DFT (r2SCAN) predicts that a-Ni0.5W0.5 (remark: a learned potential made the glass; this method failed its lab check) has a total thermal conductivity at 600 K of 11.4 W/(m K).
DFT (r2SCAN) predicts that amorphous W60B40 (remark: a learned potential made the glass; this method failed its lab check) has a total thermal conductivity at 600 K of 9.25 W/(m K).